DFT results

AgBSe₂ (space group C2/c)
functional: HSE06 + spin-orbit coupling
undoped electrical conductivity over relaxation time at 900 K: 8e-05 ×10¹⁸ per Ω m s